formula, space group, case, theory, distance of the deepest charge transition level from the closer band edge [eV]
Cd4Se3S, "Pmn21, No. 31", zinc interstitial, "r2SCAN, against HSE06's band edges", 0.24